First-principles data

Ir2CuAl [Fm-3m, #225] / HISS / lowest optical phonon at the zone centre (negative if imaginary): 146.6 cm⁻¹
Ba3NiO4 [I4/mmm, #139] / PET-MAD-S 1.6 (machine-learned potential) / lowest optical phonon at the zone centre (negative if imaginary): -53.09 cm⁻¹
CaFeO4 [I41/a, #88] / DFT-r2SCAN / lowest optical phonon at the zone centre (negative if imaginary): 120.1 cm⁻¹
LaPdSn [P-62m], +3% uniaxial strain along [11-20] / CHGNet 0.3.0 (machine-learned potential) / lowest optical phonon at the zone centre (negative if imaginary): 32.34 cm⁻¹
EuNi4Sb2 [P42/mnm, #136] / DFT-PBEsol / lowest optical phonon at the zone centre (negative if imaginary): 63.02 cm⁻¹
Ta2MnVPt4 [Cmmm] / DFT-r2SCAN / lowest optical phonon at the zone centre (negative if imaginary): 93.12 cm⁻¹
Hf2C [P-3m1, #164], on the lattice of Ta2C / BEEF-vdW / lowest optical phonon at the zone centre (negative if imaginary): 155.0 cm⁻¹
ZrPtZnIn [F-43m, #216] / DFT-PBEsol / lowest optical phonon at the zone centre (negative if imaginary): 100.2 cm⁻¹
B2 CoAl [Pm-3m], +1% biaxial strain in the (111) plane / DFT-PBEsol / lowest optical phonon at the zone centre (negative if imaginary): 323.7 cm⁻¹
BaCa2Bi2 [P-3m1] / DFT-HSE06 / lowest optical phonon at the zone centre (negative if imaginary): 55.56 cm⁻¹
WSi [P4/nmm, #129], +2% uniaxial strain along [100] / DFT-PBEsol / lowest optical phonon at the zone centre (negative if imaginary): 168.2 cm⁻¹
Ta3Cr [P4/mmm, #123], +2% biaxial strain in the (100) plane, other dimensions held / DFT-PBEsol / lowest optical phonon at the zone centre (negative if imaginary): 86.69 cm⁻¹
Sn7GeAs8Se8 [P2, #3], at 3 GPa / PET-OMat-S+D3(BJ) (machine-learned potential) / lowest optical phonon at the zone centre (negative if imaginary): 22.61 cm⁻¹
SrPd2In [R-3m, #166] / MACE-MPA-0 (machine-learned potential) / lowest optical phonon at the zone centre (negative if imaginary): 69.77 cm⁻¹
Cu3AsTe2Se2 [C2, #5], +2% uniaxial strain along [001] / SevenNet-l3i5 (machine-learned potential) / lowest optical phonon at the zone centre (negative if imaginary): 45.39 cm⁻¹
Ga2Al2BAs5 [R3m] / DFT-PBEsol / lowest optical phonon at the zone centre (negative if imaginary): 43.90 cm⁻¹ / mean lattice thermal conductivity at 300 K: 15.78 W/(m K) / lattice thermal conductivity across the c axis at 300 K: 17.67 W/(m K) / mean lattice thermal conductivity at 300 K with a single isotope of each element: 15.95 W/(m K)
CsLaSeTe [R3m, #160] / SevenNet-0 (machine-learned potential) / lowest optical phonon at the zone centre (negative if imaginary): 45.27 cm⁻¹
PtS [P42/m, #84], +1.5% biaxial strain in the (001) plane / DFT-PBEsol / lowest optical phonon at the zone centre (negative if imaginary): 68.53 cm⁻¹
Ti2Zr2GeSi [P4mm, #99] / MACE-MPA-0 (machine-learned potential) / lowest optical phonon at the zone centre (negative if imaginary): 99.37 cm⁻¹
ScRhPt2 [P4/mmm, #123] / PET-MAD-S 1.6 (machine-learned potential) / lowest optical phonon at the zone centre (negative if imaginary): 116.8 cm⁻¹
ZnS [P3m1], -1% biaxial strain in the (10-10) plane / DFT-PBEsol / lowest optical phonon at the zone centre (negative if imaginary): 26.98 cm⁻¹
Ge5Si2C [Cmm2, #35] / GFN1-xTB (tight binding) / lowest optical phonon at the zone centre (negative if imaginary): 54.65 cm⁻¹
PbSi3CGe3 [Pmm2], +2.4% biaxial strain in the (100) plane / PET-MAD-S 1.6 (machine-learned potential) / lowest optical phonon at the zone centre (negative if imaginary): 79.98 cm⁻¹
NaAlSiSe4 [I-4, #82], on the lattice of AgAlSiSe4 / DFT-r2SCAN / lowest optical phonon at the zone centre (negative if imaginary): 60.31 cm⁻¹